With r2SCAN, we obtain for ordered Ba0.25Sr0.75 (#166) an electrons per atom (filled shells, Ba 5p) of 6.0 and a band centre from the Fermi level (filled shells, Ba 5p) of -14.59 eV.

Calculations on In2Sb2O5Cl2 (P-1) with r²SCAN+rVV10 yield an electrons per atom (filled shells, In 5s) of 0.6, a band centre from the valence band top (filled shells, In 5s) of -5.31 eV, an electrons per atom (filled shells, In 5p) of 0.7, a band centre from the valence band top (filled shells, In 5p) of -3.39 eV, an electrons per atom (filled shells, Sb 5s) of 1.5 and a band centre from the valence band top (filled shells, Sb 5s) of -5.90 eV.

Calculations on MoNbTa3S10 (#160) with r²SCAN+rVV10 yield an electrons per atom (filled shells, Ta 5d) of 3.8, an electrons per atom (filled shells, Nb 4d) of 4.0, an electrons per atom (filled shells, Mo 4d) of 5.1, a band centre from the Fermi level (filled shells, Mo 4d) of -3.40 eV, an electrons per atom (filled shells, S 3p) of 4.4 and a band centre from the Fermi level (filled shells, S 3p) of -3.37 eV.

With r2SCAN, we obtain for TiPdCuSn (F-43m) an electrons per atom (filled shells, Ti 3d) of 2.9, a band centre from the Fermi level (filled shells, Ti 3d) of -2.30 eV, an electrons per atom (filled shells, Pd 4d) of 9.3, a band centre from the Fermi level (filled shells, Pd 4d) of -4.25 eV, an electrons per atom (filled shells, Cu 3d) of 9.7 and a band centre from the Fermi level (filled shells, Cu 3d) of -3.84 eV.